First-principles data

## TlU2Se6 (Immm)
r2SCAN+rVV10 results
mean Bader charge (Tl): 0.63 e
mean Bader charge (U): 1.97 e
mean Bader charge (Se): -0.76 e

## triclinic La$_{8}$RuAu$_{2}$C (#2)
DFT-r2SCAN results
net magnetic moment: 0.1 μB/atom